First-principles data

r2SCAN meta-GGA predicts that CuZnV2O7 (C2) (at 300 K) has an a-axis lattice thermal conductivity of 1.5 W/m·K, a lattice thermal conductivity along the b axis of 1.8 W/m·K and a lattice thermal conductivity along the c axis of 2.0 W/m·K.
r2SCAN+rVV10 gives LaCaPS (R3m) (600 K) a κph of 3.3 W/m·K, a κL (isotopically pure) of 3.3 W/m·K, a phonon thermal conductivity κph in grains of size 100 nm of 2.5 W/m·K, a lattice thermal diffusivity (D_lat) of 2.1 mm²/s, a heat capacity at constant volume (Cv) of 1.58 MJ/(m³ K) and an anharmonic linewidth/frequency (heat-capacity-weighted, %) of 2.6.
r2SCAN meta-GGA predicts that MnSrPF (P4/nmm) (600 K) has a κph of 3.9 W/m·K, a κL (isotopically pure) of 3.9 W/m·K, a phonon thermal conductivity κph in grains of size 100 nm of 2.9 W/m·K, a lattice thermal diffusivity (D_lat) of 1.8 mm²/s, a heat capacity at constant volume (Cv) of 2.21 MJ/(m³ K) and an anharmonic linewidth/frequency (heat-capacity-weighted, %) of 2.7.
r2SCAN+U gives Ba3Fe2WO9 (P-3m1) (at 600 K) an a-axis lattice thermal conductivity of 2.5 W/m·K, a lattice thermal conductivity along the b axis of 2.5 W/m·K and a lattice thermal conductivity along the c axis of 2.7 W/m·K.